Pb2ZnSSe2 (space group Imm2); HISS+SOC; conventional cell volume 338.1 Å³; number of atoms in the cell 12